Task: estimate the HSE06 result for O vacancy in Sr6Al7O16F (space group I-42d) (site 16e at 0.07 0.19 0.31) (remark: further charges may be stable).
Answer: transition level (2+/0) above E$_v$ 4.46 eV and transition level (2+/0) below E$_c$ 0.81 eV

Q: What does r2SCAN with HSE06 band edges give for a H self-interstitial (H$_{\mathrm{i}}$) in monoclinic BaHI$_3$O$_9$ (space group P2$_1$/c)?
A: The transition level (+/−) above E$_v$ is 2.92 eV and the transition level (+/−) below E$_c$ is 1.82 eV.

Q: What does HSE06 give for O-site C (C$_{\mathrm{O}}$) in monoclinic Ba$_2$TiO$_4$ (space group P2$_1$/c) (site 4e at 0.14 0.68 0.64) (remark: further charges may be stable)?
A: The transition level (4+/+) above E$_v$ is 2.87 eV, the transition level (4+/+) below E$_c$ is 2.89 eV, the transition level (+/−) above E$_v$ is 3.36 eV, the transition level (+/−) below E$_c$ is 2.41 eV, the double acceptor level (−/2−) above E$_v$ is 3.99 eV and the double acceptor level (−/2−) below E$_c$ is 1.77 eV.

Q: What does r2SCAN give for Y on Zr's site in HfZrO4 (space group Pc) (an ordered alloy) (remark: the host may rearrange around Y_Zr(+1))?
A: The donor level (+/0) above E$_v$ is -0.14 eV.

Task: estimate the r2SCAN with HSE06 band edges result for a Li vacancy defect (Vac$_{\mathrm{Li}}$) in monoclinic Li$_3$BO$_3$ (space group P2$_1$/c) (site 4e at 0.22 0.02 0.89) (remark: further charges may be stable).
Answer: acceptor level (0/−) above E$_v$ 1.75 eV and acceptor level (0/−) below E$_c$ 5.52 eV

Task: estimate the r2SCAN+rVV10 with HSE06 band edges result for S-site N (N$_{\mathrm{S}}$) in P-Cu$_2$MoS$_4$.
Answer: acceptor level (0/−) above E$_v$ 0.90 eV and acceptor level (0/−) below E$_c$ 0.93 eV

Q: What does r2SCAN with HSE06 band edges give for Mn on Be's site in Be2PN3 (space group Cmc21)?
A: The donor level (+/0) above E$_v$ is 2.32 eV, the donor level (+/0) below E$_c$ is 4.01 eV, the acceptor level (0/−) above E$_v$ is 5.31 eV, the acceptor level (0/−) below E$_c$ is 1.01 eV, the double acceptor level (−/2−) above E$_v$ is 5.76 eV and the double acceptor level (−/2−) below E$_c$ is 0.57 eV.

Task: estimate the r2SCAN with HSE06 band edges result for Cu at an interstitial site (Cu$_{\mathrm{i}}$) in tetragonal Sn$_2$O(SO$_4$) (space group P$\bar{4}$2$_1$c) (remark: further charges may be stable).
Answer: double donor level (2+/+) above E$_v$ 1.05 eV, double donor level (2+/+) below E$_c$ 3.54 eV, transition level (+/−) above E$_v$ 2.99 eV and transition level (+/−) below E$_c$ 1.60 eV

Task: estimate the r2SCAN with HSE06 band edges result for P-site O (O$_{\mathrm{P}}$) in orthorhombic ZnSnP$_{14}$ (space group Pnma) (site 8d at 0.14 0.05 0.12).
Answer: transition level (+/−) above E$_v$ 1.19 eV and transition level (+/−) below E$_c$ 0.70 eV

Task: estimate the r2SCAN with HSE06 band edges result for interstitial O in MoO3 (space group Pna21) (remark: further charges may be stable).
Answer: transition level (0/2−) above E$_v$ 2.26 eV and transition level (0/2−) below E$_c$ 0.82 eV

Task: estimate the HSE06 result for the C–Zn complex (C$_{\mathrm{P}}$–Zn$_{\mathrm{In}}$) in InP (remark: C_P–Zn_In(+2) can rearrange into a lower defect; the host may rearrange around C_P–Zn_In(+2)).
Answer: transition level (2+/−) above E$_v$ 0.13 eV and transition level (2+/−) below E$_c$ 1.22 eV

Task: estimate the HSE06 result for an O self-interstitial (O$_{\mathrm{i}}$) in tetragonal Pr$_2$O$_2$Te (space group I4/mmm) (remark: further charges may be stable; 4f levels left out).
Answer: transition level (0/2−) above E$_v$ 1.21 eV and transition level (0/2−) below E$_c$ 1.15 eV

Q: What does HSE06 give for Zn-site Nd (Nd$_{\mathrm{Zn}}$) in cubic Zn$_3$BeSe$_4$ (space group P$\bar{4}$3m) (remark: 4f levels left out)?
A: The transition level (+/−) above E$_v$ is 2.83 eV and the transition level (+/−) below E$_c$ is 0.16 eV.

Task: estimate the HSE06 result for an As vacancy defect (Vac$_{\mathrm{As}}$) in orpiment (As$_2$S$_3$) (space group P2$_1$/c) (site 4e at 0.38 0.18 0.01).
Answer: donor level (+/0) above E$_v$ 1.15 eV, donor level (+/0) below E$_c$ 1.57 eV, acceptor level (0/−) above E$_v$ 1.43 eV, acceptor level (0/−) below E$_c$ 1.29 eV, transition level (−/3−) above E$_v$ 2.34 eV and transition level (−/3−) below E$_c$ 0.38 eV

Task: estimate the HSE06 result for Se-site F (F$_{\mathrm{Se}}$) in rhombohedral HgIn$_4$As$_4$Se (space group R3m).
Answer: donor level (+/0) above E$_v$ 0.30 eV and donor level (+/0) below E$_c$ 0.00 eV

Task: estimate the HSE06 result for a Sr vacancy defect (Vac$_{\mathrm{Sr}}$) in trigonal SrMg$_2$S$_3$ (space group P$\bar{3}$m1) (remark: further charges may be stable).
Answer: transition level (2+/0) above E$_v$ 0.80 eV, transition level (2+/0) below E$_c$ 2.73 eV, transition level (0/2−) above E$_v$ 0.82 eV and transition level (0/2−) below E$_c$ 2.72 eV

Q: What does r2SCAN with HSE06 band edges give for N on O's site in delafossite AgInO2 (space group R-3m) (remark: further charges may be stable)?
A: The acceptor level (0/−) above E$_v$ is 0.74 eV and the acceptor level (0/−) below E$_c$ is 0.88 eV.

Task: estimate the r2SCAN with HSE06 band edges result for Sr-site Nd (Nd$_{\mathrm{Sr}}$) in monoclinic Sr$_3$Ga$_2$P$_4$ (space group C2/c) (site 4e at 0 0.1 0.25) (remark: further charges may be stable; 4f levels left out).
Answer: donor level (+/0) above E$_v$ 1.49 eV and donor level (+/0) below E$_c$ 0.28 eV

Q: What does r2SCAN+rVV10 with HSE06 band edges give for a Br self-interstitial (Br$_{\mathrm{i}}$) in monoclinic GaPoBr (space group P2$_1$/c)?
A: The donor level (+/0) above E$_v$ is 0.97 eV, the donor level (+/0) below E$_c$ is 1.23 eV, the acceptor level (0/−) above E$_v$ is 0.99 eV and the acceptor level (0/−) below E$_c$ is 1.20 eV.

Q: What does HSE06 give for Se-site As (As$_{\mathrm{Se}}$) in tetragonal In$_2$TeSe$_4$ (space group I4/m)?
A: The donor level (+/0) above E$_v$ is 0.38 eV, the donor level (+/0) below E$_c$ is 1.67 eV, the acceptor level (0/−) above E$_v$ is 0.66 eV and the acceptor level (0/−) below E$_c$ is 1.39 eV.

Q: What does HSE06 give for Cu at an interstitial site (Cu$_{\mathrm{i}}$) in a-Sc$_2$O$_3$ (mean over sites) (remark: this method failed its lab check; a learned potential made the glass)?
A: The double donor level (2+/+) above E$_v$ is 2.23 eV, the double donor level (2+/+) below E$_c$ is 3.25 eV, the donor level (+/0) above E$_v$ is 4.52 eV and the donor level (+/0) below E$_c$ is 0.97 eV.

Q: What does HSE06 give for Te-site Ni (Ni$_{\mathrm{Te}}$) in a-TeO$_2$ (mean over sites) (remark: this method failed its lab check; a learned potential made the glass)?
A: The double acceptor level (−/2−) above E$_v$ is 0.75 eV and the double acceptor level (−/2−) below E$_c$ is 3.17 eV.

Task: estimate the HSE06 result for K-site Ba (Ba$_{\mathrm{K}}$) in monoclinic KAgHfTe$_2$Se (space group P2$_1$/m).
Answer: donor level (+/0) above E$_v$ 0.59 eV and donor level (+/0) below E$_c$ 0.03 eV

Task: estimate the r2SCAN with HSE06 band edges result for a Be vacancy defect (Vac$_{\mathrm{Be}}$) in tetragonal Ag$_2$BeSiS$_4$ (space group I$\bar{4}$) (remark: further charges may be stable).
Answer: double donor level (2+/+) above E$_v$ 0.07 eV, double donor level (2+/+) below E$_c$ 3.31 eV, donor level (+/0) above E$_v$ 0.51 eV and donor level (+/0) below E$_c$ 2.87 eV